First-principles data

C12H18BrNO3 (P2_1, #4) was studied in r²SCAN+rVV10, where its closest C–H contact distance equals 1.08 Å, its closest C–O contact distance equals 1.20 Å, its shortest C–C distance equals 1.34 Å, its closest C–N contact distance equals 1.38 Å and its closest C–Br contact distance equals 2.03 Å.
The (001) surface of CuMg(SeO4)2 (P21/c) (ending in O over O, Se, O and O) was studied in r2SCAN, where its μ_loc (topmost Cu atoms) equals 0.58 Bohr magnetons.
glassy Sn0.48In0.32W0.2Ox was studied in r2SCAN (remark: a learned potential made the glass), where its ε(0) equals 14.921.
InBi (P4/nmm) was studied in r²SCAN+rVV10, where its unscreened Drude plasma frequency ħω_p equals 3.61 eV, its minimum principal-axis bare plasma energy ħω_p,min equals 2.92 eV, its lowest plasmon energy equals 11.62 eV, its −ε1/ε2 at 633 nm equals 0.50, its αs (opaque sample) equals 34 % and its visible light transmission (VLT) through a 10 nm film equals 14 %.
BeMg4Se5 (I-4, #82) was studied in GLLB-SC, where its harmonic mean of the directional hole effective masses equals 0.575 m₀.
Ca2Ta2O7 (Cmcm, #63) (at 20 GPa) was studied in r2SCAN, where its lowest optical-branch frequency at the BZ center (negative for an imaginary mode) equals -207.1 cm^-1, its average high-frequency dielectric constant equals 4.259 and its long-wavelength refractive index n∞ averaged over polarisation directions equals 2.064.
YHfZr7Al3 (P2_1/m, #11) was studied in r2SCAN, where its Wad on MgO(001) (r2SCAN) equals 1.09 J/m2.
The (110) surface of Ti4N3 (Cmmm, #65) (terminated by a half layer of N over 2 Ti) was studied in r2SCAN, where its workfunction equals 4.88 eV.
Within r²SCAN+rVV10, Cr(N2H5)2(SO4)2 (P-1, #2) is found to have a ΔHf of -0.92 eV atom⁻¹.
Within r²SCAN+rVV10, Al2Se2S (I4_1md, #109) is found to have an rms displacement of Al along c at 298 K of 0.116 Å, an rms thermal displacement of Al atoms normal to the c axis at 298 K of 0.116 Å, an rms displacement of Se along c at 298 K of 0.114 Å, an rms thermal displacement of Se atoms normal to the c axis at 298 K of 0.115 Å, an rms displacement of S along c at 298 K of 0.128 Å and an rms thermal displacement of S atoms normal to the c axis at 298 K of 0.180 Å.
PbNiMn2O6 (R-3, #148) was studied in r²SCANh (remark: the magnetic order is undecided), where its largest atomic magnetic moment equals 2.54 Bohr magnetons, its spontaneous magnetization equals 0.00 T and its lowest energy among non-FM spin configurations, referenced to FM equals -46 meV per magnetic atom.
Within the Bethe-Salpeter equation (on r²SCAN's bands), ScAlRhTa3O6F12 (P3, #143) is found to have a lowest singlet exciton binding energy from the Bethe–Salpeter equation of 4.210 eV, a singlet–triplet exchange splitting of the lowest exciton of 601.2 meV and an offset above S1 of the lowest singlet exciton that is not optically dark of 3305 meV.
Within r²SCAN+U, Zn2NiF6 (C2/m) is found to have a Bader partial charge averaged over Zn sites of 1.53 e, a Bader partial charge averaged over Ni sites of 1.52 e and a Bader partial charge averaged over F sites of -0.76 e.
Within r²SCAN+rVV10, C24H30Cd2N2O10 (P-1, #2) is found to have an E above hull of 117 meV/atom, a cohesive energy per atom of 4.77 eV atom⁻¹ and a density of 2.02 g/cm³.
Within DD-RSH-CAM with spin-orbit coupling, KBeAs (P6_3/mmc, #194) is found to have a calculated energy band gap of 1.99 eV.
Na2BaSi4 (Ima2) was studied in r²SCAN with spin–orbit coupling, where its band gap Eg including spin-orbit coupling (r2SCAN) equals 1.30 eV.